{"compound": "(20-1) monoclinic Gd3 N1 O1 Se2 surface", "space_group": "C2/m, no. 12", "system": "O-terminated, with Gd beneath, from the bulk band edges", "method": "HSE06", "surface ionisation energy [eV]": 5.43}
{"compound": "(011) monoclinic La1 O24 Y15 surface", "space_group": "C2, no. 5", "system": "terminated by 2 O, with 4 O beneath, from the bulk band edges", "method": "r2SCAN", "surface ionisation energy [eV]": 6.11}
{"compound": "(001) triclinic Ge1 O6 Pa2 surface", "space_group": "P-1, no. 2", "method": "r2SCAN", "surface ionisation energy [eV]": 6.19}
{"compound": "Sn2B2O7", "space_group": "C2/m", "system": "(11-1) surface", "method": "r2SCAN", "surface ionisation energy [eV]": 7.70}
{"compound": "(210) rock-salt calcia surface", "space_group": "Fm-3m, no. 225", "system": "terminated by a half layer of CaO, with CaO beneath, from the bulk band edges", "method": "HSE06", "surface ionisation energy [eV]": 5.00}
{"compound": "SbSeCl", "space_group": "P63mc", "system": "sheet, 1 layer", "method": "SCAN", "remark": "doubtful", "surface ionisation energy [eV]": 6.82}
{"compound": "(010) M'-lutetium tantalate surface", "system": "terminated by 2 O, with Lu beneath, from the bulk band edges", "method": "r2SCAN", "surface ionisation energy [eV]": 8.07}
{"compound": "(010) orthorhombic perovskite strontium plumbate surface", "system": "O-terminated, with Pb beneath, from the bulk band edges", "method": "HSE06", "surface ionisation energy [eV]": 6.58}
{"compound": "lutetium oxybromide (LuOBr)", "system": "nanosheet", "method": "HSE06+D3", "ionisation energy [eV]": 7.99}
{"compound": "TeSeO", "space_group": "P21/m", "system": "(100) surface, ending in Se over O, from the bulk band edges", "method": "HSE06", "surface ionisation energy [eV]": 6.06}
{"compound": "SrVF5", "space_group": "P21/c", "system": "(001) surface, ending in F over F and F, from the bulk band edges", "method": "HSE06", "surface ionisation energy [eV]": 7.02}
{"compound": "(100) tetragonal Ca1 S5 Sr4 surface", "space_group": "I4/mmm, no. 139", "system": "4.2-Å-thick slab", "method": "mBEEF", "surface ionisation energy [eV]": 5.07}
{"compound": "(110) xenotime holmium orthophosphate surface", "system": "terminated by 2 O, with HoP beneath, from the bulk band edges", "method": "r2SCAN", "remark": "4f levels left out", "surface ionisation energy [eV]": 8.25}
{"compound": "Ag2GaAlS4", "space_group": "I-4", "system": "(101) surface, ending in Ag over S, Ag, S and Ga, from the bulk band edges", "method": "r2SCAN", "surface ionisation energy [eV]": 5.89}
{"compound": "(10-10) 6H-A phase of Ba3NiSb2O9 surface", "method": "r2SCAN", "surface ionisation energy [eV]": 4.46}
{"compound": "(31-1) monoclinic B2 Ba2 Cu1 O6 surface", "space_group": "C2/m, no. 12", "system": "O-terminated, with B beneath, from the bulk band edges", "method": "r2SCAN", "surface ionisation energy [eV]": 5.16}